First-principles data

Within r2SCAN with spin–orbit coupling, Ti₅CoZn₄ in P4/mmm, #123 is found to have a magnetic anisotropy energy (MAE) of -0.046 meV per magnetic atom and a magnetization due to electron spin of 0.12 T.
PbS (100) grown on XeF₃ (111̄) was studied in r2SCAN+rVV10 with HSE06 band edges, where its VBO (PbS relative to XeF₃) equals 3.52 eV.
a-Sn-In-Al-Ga-O (cation ratio Sn:In:Al:Ga = 34:31:27:8) was studied in r2SCAN with HSE06's shift (remark: a learned potential made the glass), where its n at 633 nm equals 1.968.
The (100) surface of In₃NP₂ in Imm2, #44 (7.9 Å film) was studied in GGA-PBEsol, where its surface EA equals 4.32 eV.